Computed values

Ba6Ag3Au in P21/m by r2SCAN => μ_0M_s 0.017 T, P(E_F) -15 %
Na2InVF8 in Cmmm by r2SCAN+U => μ_0M_s 0.14 T